First-principles data

We ran DFT-r2SCAN on Ge2O5W (space group P21/c, #14) and found that its volume of the conventional unit cell is 507.2 Å³, its number of formula units Z is 4 and its volume per atom is 15.85 Å³.
We ran DFT-HSE06 on PtRhSc2 (space group P4/mmm, #123) and found that its volume of the conventional unit cell (4 atoms) is 68.49 Å³ and its volume per atom is 17.12 Å³.
When Na3Si17 (space group Fd-3m, #227) is calculated with vdW-DF2, the volume of the conventional unit cell (Z = 8) is 3400 Å³ and the volume per atom is 21.25 Å³.
We ran r2SCAN+D3(BJ)-ATM on SrAl2As2 (space group P63/mmc) and found that its volume of the conventional unit cell is 244.6 Å³ and its number of atoms in the cell is 10.
We ran vdW-DF-cx on NbSbTi (space group P4/nmm, #129) and found that its volume of the conventional unit cell (Z = 2) is 111.1 Å³.
When AcClO (space group P4/nmm, #129) is calculated with r2SCAN+rVV10, the volume of the conventional unit cell is 127.4 Å³ and the number of formula units Z is 2.
We ran r2SCAN+rVV10 on Sn2OS3 (space group C2/m) and found that its volume of the conventional unit cell is 2915 Å³ and its number of atoms in the cell is 144.
When SSc6Se5 (space group C2/m, #12) is calculated with DFT-r2SCAN, the volume of the conventional unit cell (24 atoms) is 482.2 Å³.
We ran DFT-PBEsol on IrMn3N (space group Pm-3m, #221) (remark: doubtful) and found that its volume of the conventional unit cell is 51.28 Å³ and its number of formula units Z is 1.
We ran DFT-r2SCAN on Fe3Ni2PtRh2 (space group Cm, #8) and found that its volume of the conventional unit cell is 205.2 Å³ and its number of atoms in the cell is 16.
We ran LAK on Heusler InPd2Zr and found that its volume of the conventional unit cell is 301.6 Å³, its number of formula units Z is 4 and its volume per atom is 18.85 Å³.
When BFe (space group Cmcm, #63) is calculated with PET-OMat-S (machine-learned potential), the volume of the conventional unit cell (8 atoms) is 63.74 Å³.
When Ga3Ge2Mg3Pt (space group P-62m, #189) is calculated with r2SCAN+rVV10, the volume of the conventional unit cell is 157.0 Å³, the number of formula units Z is 1 and the volume per atom is 17.44 Å³.
When benitoite-type BaO9Si3Ti is calculated with r2SCAN+rVV10, the volume of the conventional unit cell is 372.4 Å³ and the number of formula units Z is 2.
We ran MACE-MPA-0 (machine-learned potential) on O6SbScSr2 (space group I4/m, #87) and found that its volume of the conventional unit cell (20 atoms) is 268.5 Å³ and its volume per atom is 13.43 Å³.
When rhombohedral Bi2Te3 (space group R-3m, #166) is calculated with r2SCAN+D4, the volume of the conventional unit cell (hexagonal axes, Z = 3) is 531.6 Å³.
We ran DFT-r2SCAN on orthorhombic CrO3Y and found that its volume of the conventional unit cell is 218.2 Å³ and its number of formula units Z is 4.
We ran PET-OMAD-S (machine-learned potential) on CuAl4 (space group I4/mmm) and found that its volume of the conventional unit cell is 149.0 Å³, its number of formula units Z is 2 and its volume per atom is 14.90 Å³.
When Zr2Nb2B3 (space group C2/m) is calculated with HISS, the volume of the conventional unit cell (14 atoms) is 209.1 Å³.
When LiN2NaSn2 (space group Cm, #8) is calculated with r2SCAN+rVV10, the volume of the conventional unit cell is 196.7 Å³ and the number of formula units Z is 2.
We ran DFT-r2SCAN on GeNb2Ni2Si (space group Pmc21, #26) and found that its volume of the conventional unit cell (12 atoms) is 165.2 Å³.
We ran DFT-PBEsol on w-InN and found that its volume of the conventional unit cell (4 atoms) is 61.65 Å³.
When MoSe4Ti (space group P-6m2, #187) is calculated with PBE+D3(BJ), the volume of the conventional unit cell (6 atoms) is 121.7 Å³ and the volume per atom is 20.29 Å³.
We ran DFT-PBE on Ta3NbC4 (space group Pm-3m) and found that its volume of the conventional unit cell is 89.83 Å³ and its number of formula units Z is 1.